| Crystal | Symmetry | System | Method | Result |
|---|---|---|---|---|
| Mo3Ba4O10 | I4/mmm | - | r2SCAN+U | K_0 140 GPa |
| Ir2NiSn | P4/mmm | on the lattice of Co2NiSn | GGA-PBEsol | theoretical bandgap 0.0 eV |